r²SCAN+rVV10 predicts that C₁₁H₇NO₂ (space group #2) has an E(VB) − E(VB−1) of 0.14 eV.
r2SCAN predicts that CaYO₂Cl (space group #12) has an E(VB) − E(VB−1) of 0.07 eV.